{"formula": "Zr2Zn3Sn3", "sg": "Pmmm", "xc": "r²SCAN", "cell volume V (Z = 1) [Å³]": 157.4}
{"formula": "SrMgGa4", "sg": "P-6m2", "xc": "rMS-RPBEl", "unit-cell volume (Z = 1) [Å³]": 130.1}